DFT results

Crystal	Symmetry	lab value	Theory	Remark	Formation energy [eV/atom]
NiAs-type VTe	-	-	r2SCAN+rVV10	-	-0.63
tetragonal Ba2YO4	#139	-	r2SCAN	-	-2.92
monoclinic Zn2Sn2As3N	#5	-	r2SCAN	-	-0.13
rhombohedral KYSeTe	#160	-	LDA	-	-1.70
tetragonal YOI	#129	-	MACE-MPA-0 (machine-learned potential)	doubtful: it includes the strain energy of another functional's geometry	-2.87
orthorhombic Zn2NCl	#33	-	r2SCAN	-	-0.65
monoclinic Cr2Mn4Zn3C3	#15	-	r2SCAN	-	-0.04
FeB-type TiB	-	formation enthalpy -160 kJ/mol (298 K)	rev-vdW-DF2	-	-0.85